Calculated properties

At the r2SCAN+rVV10 level, monoclinic Rb2AgAcBr6 (space group P21/c) shows an Ag–Br nearest-neighbor distance of 2.83 angstrom, an Ac–Br nearest-neighbor distance of 3.01 angstrom and a Rb–Br nearest-neighbor distance of 3.42 angstrom.

According to DFT (r2SCAN), triclinic K4U5O15(TeO3)2 (space group P-1) has a U–O nearest-neighbor distance of 1.82 angstrom, a Te–O nearest-neighbor distance of 1.86 angstrom and a K–O nearest-neighbor distance of 2.65 angstrom.